DFT results

## YPd5Sn (Pnma, No. 62)
r²SCAN+rVV10 results
unit-cell volume (Z = 4): 492.5 Å³
volume per atom: 17.59 Å³

## LaAgZn (P-6m2)
RPBE results
unit-cell volume: 74.76 Å³
number of atoms in the cell: 3

## RbVNiO6 (Imma)
DFT (LDA) results
unit-cell volume: 435.4 Å³
number of atoms in the cell: 36
volume per atom: 12.10 Å³

## ordered PtSi0.75Ge0.25 (Pm, No. 6)
PET-OMat-S (machine-learned potential) results
unit-cell volume: 125.6 Å³
number of atoms in the cell: 8

## TaPO2N2 (Cc)
r²SCAN+rVV10 results
unit-cell volume: 221.0 Å³
number of atoms in the cell: 24

## TaSn2 (Fddd)
DFT (r2SCAN) results
unit-cell volume (Z = 16): 1073 Å³

## AgCu4 (I4/m, No. 87)
DFT (r2SCAN) results
unit-cell volume (10 atoms): 126.5 Å³

## Li2TaNbO6 (Fm-3m, No. 225)
DFT (LDA) results
unit-cell volume: 472.1 Å³
number of formula units Z: 4